Calculated properties

compound & symmetry & case & measured & theory & remark & net magnetic moment [μB per atom] \\
\hline
GaIr3YGd & No. 160 & 8 GPa & - & HSE06 & - & 1.18 \\
Al2MnCr2Mo & No. 99 & - & - & r²SCAN & - & 0.19 \\
NpPO4F & No. 62 & - & - & r2SCAN+U & - & 0.00 \\
Mn2C & Pnnm & - & - & LDA & - & 1.45 \\
Ti4Li3O8 & No. 8 & - & - & r²SCAN & the magnetic order is undecided & 0.02 \\
Cu3Au-type Pt3V & - & - & saturation moment per atom 0.0253 μB (Cu3Au type, atomically ordered) & r2SCAN+rVV10 & doubtful & 0.32 \\
Bi2Eu2Yb2O & No. 139 & ε_biax = +3% in the (001) plane & - & PBEsol & 4f moments left out & 2.00 \\
W2SnSr4O12 & No. 148 & - & - & r²SCAN & - & 0.00 \\
Ba5V5O14 & P1 & - & - & r2SCAN+U & - & 0.29 \\
CrGe2Br6 & C2/m & - & - & r2SCAN+U+rVV10 & - & 0.44 \\
Cr3WP6O24 & No. 1 & - & - & r2SCAN+U & - & 0.18 \\
PtZnSbO6 & No. 163 & - & - & r²SCAN & - & 0.11 \\
NpI3 & No. 63 & - & - & r2SCAN+rVV10 & - & 0.00 \\
Mn3InAl5 & P4/nmm & - & - & r²SCAN & the magnetic order is undecided & 0.33 \\
KCu2(SO4)2(OH)·H2O & No. 8 & - & - & r²SCAN & - & 0.00 \\
Ti4CrMnInAl & P4/mmm & - & - & r²SCAN & - & 0.02 \\